Simulation summary

According to r²SCAN+U, Na2MgMnF6 (space group P21/c) has a ΔE_hull of 4 meV per atom and a theoretical density of 3.35 g/cm³. At the r²SCAN+rVV10 level, triclinic C14H14N2O4 (space group P-1, no. 2) shows a ΔE_hull of 174 meV per atom, a cohesive energy Ec of 5.05 eV per atom and a theoretical density of 1.55 g/cm³. At the DFT-r2SCAN level, monoclinic Ba2RhF8 (space group C2/m, no. 12) shows a ΔE_hull of 52 meV per atom, a cohesive energy Ec of 4.60 eV per atom and a theoretical density of 4.46 g/cm³. According to DFT-r2SCAN, InGaF4 (space group Cmcm) has a ΔE_hull of 29 meV per atom, a cohesive energy Ec of 3.99 eV per atom and a theoretical density of 4.57 g/cm³. At the r²SCAN+rVV10 level, monoclinic KZnAsTe3 (space group P2_1/m, no. 11) shows a ΔE_hull of 30 meV per atom, a cohesive energy Ec of 2.70 eV per atom, a theoretical density of 4.91 g/cm³ and an E_form (SOC) of -0.501 eV per atom. According to r²SCAN+rVV10, trigonal NaSrInCl6 (space group P-31c, no. 163) has a ΔE_hull of 37 meV per atom, a cohesive energy Ec of 3.58 eV per atom and a theoretical density of 2.97 g/cm³. According to DFT-r2SCAN, monoclinic RaGd2F8 (space group C2/m, no. 12) has a ΔE_hull of 0.0 meV per atom, a cohesive energy Ec of 5.85 eV per atom, a theoretical density of 6.98 g/cm³ and an E_form (SOC) of -4.344 eV per atom. According to r²SCAN+U, Li4CoHfO6 (space group C2) has a ΔE_hull of 42 meV per atom, a theoretical density of 5.51 g/cm³ and an E_form (SOC) of -2.339 eV per atom. At the DFT-r2SCAN level, baddeleyite-type TiO2 (space group P21/c) shows a ΔE_hull of 41 meV per atom, a cohesive energy Ec of 6.74 eV per atom and a theoretical density of 4.57 g/cm³. Experiment gives TiO2 (P21/c) a density of 4.72 g/cm³ (akaogiite). Experiment gives TiO2 (rutile, P42/mnm) a cohesive energy of 6.5805 eV per atom (0 K). According to DFT-r2SCAN, monoclinic Na3MgPu2S6 (space group C2/m, no. 12) has a ΔE_hull of 3 meV per atom, a cohesive energy Ec of 4.20 eV per atom and a theoretical density of 4.80 g/cm³. At the r²SCAN+rVV10 level, monoclinic RbNa3Ga4Se6 (space group C2/m, no. 12) shows a ΔE_hull of 28 meV per atom, a cohesive energy Ec of 3.32 eV per atom and a theoretical density of 4.24 g/cm³. At the r²SCAN+rVV10 level, monoclinic K2La2PaSe6 (space group C2/m, no. 12) shows a ΔE_hull of 45 meV per atom, a cohesive energy Ec of 4.98 eV per atom, a theoretical density of 4.74 g/cm³ and an E_form (SOC) of -1.946 eV per atom. According to DFT-r2SCAN, monoclinic Li2HoSbS4 (space group P2/m, no. 10) (remark: 4f levels left out) has a ΔE_hull of 30 meV per atom, a theoretical density of 4.38 g/cm³ and an E_form (SOC) of -1.423 eV per atom. At the r²SCAN+rVV10 level, K2NaNpBr6 (space group P21/c) shows a ΔE_hull of 34 meV per atom, a cohesive energy Ec of 3.61 eV per atom, a theoretical density of 4.11 g/cm³ and an E_form (SOC) of -1.905 eV per atom. At the r²SCAN+U+rVV10 level, RbCuMn2Cl8 (space group P-3) shows a ΔE_hull of 89 meV per atom and a theoretical density of 3.08 g/cm³. According to r²SCAN+rVV10, monoclinic Sr2Sb3 (space group P2_1/c, no. 14) has a ΔE_hull of 0.0 meV per atom, a cohesive energy Ec of 3.42 eV per atom, a theoretical density of 5.42 g/cm³ and an E_form (SOC) of -0.971 eV per atom. According to r²SCAN+U, monoclinic MgTi11O20 (space group Pm, no. 6) has a ΔE_hull of 1 meV per atom and a theoretical density of 3.85 g/cm³. At the r²SCAN+rVV10 level, orthorhombic K2FeSe2 (space group Ibam, no. 72) shows a ΔE_hull of 11 meV per atom, a cohesive energy Ec of 3.48 eV per atom and a theoretical density of 3.43 g/cm³. According to r²SCAN+rVV10, C12H9BrO (space group Cc) has a ΔE_hull of 220 meV per atom, a cohesive energy Ec of 5.17 eV per atom and a theoretical density of 1.70 g/cm³. According to r²SCAN+rVV10, InGaCl4 (space group Pnma) has a ΔE_hull of 0.0 meV per atom, a cohesive energy Ec of 3.13 eV per atom and a theoretical density of 3.18 g/cm³. According to r²SCAN+U, hexagonal Na4Co7O14 (space group P-6, no. 174) has a ΔE_hull of 0.0 meV per atom and a theoretical density of 4.59 g/cm³. At the DFT-r2SCAN level, Rb2AgBiF6 (space group P21/c) shows a ΔE_hull of 37 meV per atom, a cohesive energy Ec of 3.65 eV per atom, a theoretical density of 5.18 g/cm³ and an E_form (SOC) of -2.398 eV per atom. According to r²SCAN+rVV10, triclinic C14H6Br4F4I2N6 (space group P-1, no. 2) has a ΔE_hull of 291 meV per atom, a cohesive energy Ec of 4.69 eV per atom, a theoretical density of 2.86 g/cm³ and an E_form (SOC) of -0.155 eV per atom. At the r²SCAN+rVV10 level, monoclinic C4H9Cl2N3Pt (space group C2/c, no. 15) shows a ΔE_hull of 148 meV per atom, a cohesive energy Ec of 4.28 eV per atom, a theoretical density of 2.93 g/cm³ and an E_form (SOC) of -0.326 eV per atom. At the r²SCAN+rVV10 level, tetragonal Na2Ag2TiS4 (space group I-42m, no. 121) shows a ΔE_hull of 27 meV per atom, a cohesive energy Ec of 3.89 eV per atom and a theoretical density of 3.34 g/cm³. At the r²SCAN+rVV10 level, rhombohedral NaLi2SbBr6 (space group R3, no. 146) shows a ΔE_hull of 21 meV per atom, a cohesive energy Ec of 2.91 eV per atom, a theoretical density of 3.93 g/cm³ and an E_form (SOC) of -1.293 eV per atom. According to r²SCAN+rVV10, orthorhombic C3H10Mn2N2Se2 (space group Cmc2_1, no. 36) has a ΔE_hull of 57 meV per atom, a cohesive energy Ec of 3.97 eV per atom and a theoretical density of 2.60 g/cm³. At the DFT-r2SCAN level, rhombohedral Na3In3RuO8 (space group R-3m, no. 166) shows a ΔE_hull of 34 meV per atom, a cohesive energy Ec of 4.34 eV per atom and a theoretical density of 5.51 g/cm³. At the r²SCAN+rVV10 level, trigonal CsAgGa2Cl8 (space group P-3, no. 147) shows a ΔE_hull of 0.0 meV per atom, a cohesive energy Ec of 3.23 eV per atom and a theoretical density of 3.39 g/cm³. At the r²SCAN+rVV10 level, monoclinic C15H8F5NO3 (space group P2_1, no. 4) shows a ΔE_hull of 396 meV per atom, a cohesive energy Ec of 5.17 eV per atom and a theoretical density of 1.73 g/cm³.